1. YGa2/N-terminated diamond(111) metal-semiconductor junction: r2SCAN with HSE06 band edges (remark: this method failed its lab check) electron barrier 0.51 eV, hole barrier 4.79 eV
2. V3Si on Si(110): r2SCAN with HSE06 band edges electron barrier 0.406 eV, hole barrier 0.713 eV
3. LaSi2/SiGe(110) metal-semiconductor junction: r2SCAN with HSE06 band edges electron barrier 0.898 eV, hole barrier 0.136 eV
4. MgO(001)–Ni(111) interface: r2SCAN+rVV10 with HSE06 band edges electron barrier 3.24 eV
5. TaIr3/AlGaAs2(001) metal-semiconductor junction: r2SCAN with HSE06 band edges (remark: this method failed its lab check) electron barrier 0.93 eV, hole barrier 0.81 eV
6. AlB2-type YbSi2(10-11)/orthorhombic K2PtS2(011) stack: r2SCAN+rVV10 with HSE06 band edges (remark: this method failed a lab check: a barrier's change between two metals on one substrate) electron barrier 1.15 eV, hole barrier 1.25 eV
7. cubic HfC(100)/rock-salt MgO(100) stack: r2SCAN+rVV10 with HSE06 band edges (remark: this method failed a lab check: a barrier's change between two metals on one substrate) electron barrier 3.67 eV, hole barrier 3.03 eV
8. BeO(10−10)–Fe(110) interface: r2SCAN+rVV10 with HSE06 band edges electron barrier 4.99 eV
9. ScSi on Si(001), with segregated S: r2SCAN with HSE06 band edges (remark: this method failed its lab check) electron barrier 0.30 eV, hole barrier 0.82 eV
10. fcc Co(100)/tetragonal ZnP2(001) stack: r2SCAN+rVV10 with HSE06 band edges (remark: this method failed a lab check: a barrier's change between two metals on one substrate) electron barrier 0.844 eV, hole barrier 1.28 eV
11. hexagonal ZrNi3(10-11)/SiO2(100) [P41212] stack: r2SCAN+rVV10 with HSE06 band edges (remark: this method failed a lab check: a barrier's change between two metals on one substrate) electron barrier 2.99 eV, hole barrier 4.57 eV
12. hexagonal WC(10-10)/monoclinic Y2SiO5(10-1) stack: r2SCAN+rVV10 with HSE06 band edges (remark: this method failed a lab check: a barrier's change between two metals on one substrate) electron barrier 3.30 eV, hole barrier 3.26 eV
13. amorphous B0.6Y0.4O1.29N0.14/Si3Ge stack: r2SCAN with hybrid band edges (remark: a learned potential made the glass; this method failed its lab check) electron barrier 2.409 eV, hole barrier 3.536 eV
14. BeO(10−10)–Cr(110) interface: r2SCAN+rVV10 with HSE06 band edges electron barrier 5.04 eV
15. Yb/ZnSe(110) metal-semiconductor junction: r2SCAN with HSE06 band edges (remark: this method failed a lab check: a barrier's change between two contacts on one III–V crystal; this method failed a lab check: a barrier's change between two nitrides or other such compounds on Si or Ge) electron barrier 0.30 eV, hole barrier 1.99 eV
16. ZrSi2 on Si(110), with segregated W: r2SCAN with HSE06 band edges (remark: this method failed its lab check) electron barrier 0.53 eV, hole barrier 0.59 eV
17. PdGa/Ge(001) metal-semiconductor junction: r2SCAN with HSE06 band edges (remark: this method failed its lab check) electron barrier 0.64 eV, hole barrier 0.02 eV
18. cubic ZrRu(100)/emplectite BiCuS2(001) stack: r2SCAN+rVV10 with HSE06 band edges (remark: this method failed a lab check: a barrier's change between two metals on one substrate) electron barrier -0.00417 eV, hole barrier 1.21 eV
19. rock-salt LaBi(100)/trigonal BaMg2Sb2(10-11) stack: r2SCAN+rVV10 with HSE06 band edges (remark: this method failed a lab check: a barrier's change between two metals on one substrate) electron barrier 0.745 eV, hole barrier 0.421 eV
20. Pm-3m FeNi3(110) on F-43m ScPtSb(110): r2SCAN+rVV10 with HSE06 band edges (remark: this method failed a lab check: a barrier's change between two metals on one substrate) electron barrier 0.79 eV, hole barrier -0.02 eV
21. Imm2 Cu2SnTe3(010) on I-42d MgGeAs2(100): r2SCAN+rVV10 with HSE06 band edges (remark: this method failed a lab check: a barrier's change between two metals on one substrate) electron barrier 1.05 eV, hole barrier 0.46 eV
22. amorphous Ba0.9Al0.1O1.05/4H-SiC stack: r2SCAN with hybrid band edges (remark: a learned potential made the glass; this method failed a lab check: barrier for electrons) electron barrier -0.175 eV
23. NiBi2/Si(001) metal-semiconductor junction: r2SCAN with HSE06 band edges (remark: this method failed its lab check) electron barrier 0.52 eV, hole barrier 0.60 eV
24. PtSi/Si(001) metal-semiconductor junction, with La segregation: r2SCAN with HSE06 band edges (remark: this method failed its lab check) electron barrier 0.34 eV, hole barrier 0.78 eV
25. KCl(001)–Sc(0001) interface: r2SCAN+rVV10 with HSE06 band edges electron barrier 0.890 eV
26. Fd-3m LaRh2(100) on I4mm BaSrTi2O6(110) [perovskite (100)]: r2SCAN+rVV10 with HSE06 band edges (remark: this method failed a lab check: a barrier's change between two metals on one substrate) electron barrier 0.17 eV, hole barrier 3.13 eV
27. ScNi/Si(110) metal-semiconductor junction: r2SCAN with HSE06 band edges (remark: this method failed its lab check) electron barrier 0.19 eV, hole barrier 0.93 eV
28. Be2Fe/SiGe(001) metal-semiconductor junction: r2SCAN with HSE06 band edges (remark: this method failed its lab check) electron barrier 0.62 eV, hole barrier 0.42 eV
29. ErGa2/GaN(10-10) metal-semiconductor junction: r2SCAN with HSE06 band edges (remark: this method failed its lab check; 4f levels left out) electron barrier 0.52 eV, hole barrier 2.63 eV
30. amorphous Al0.7Ge0.3O1.65/Ge stack: r2SCAN with hybrid band edges (remark: a learned potential made the glass; this method failed its lab check) electron barrier 2.532 eV, hole barrier 3.505 eV
31. hexagonal Cr2AlC(0001)/scheelite-type HfGeO4(001) stack, fit 2: r2SCAN+rVV10 with HSE06 band edges (remark: this method failed a lab check: a barrier's change between two metals on one substrate) electron barrier 1.92 eV, hole barrier 4.32 eV
32. P21/m MoTe2(001) on P-3m1 Ge2As2Te5(0001): r2SCAN+rVV10 with HSE06 band edges (remark: this method failed a lab check: a barrier's change between two metals on one substrate) electron barrier 0.374 eV, hole barrier 0.0777 eV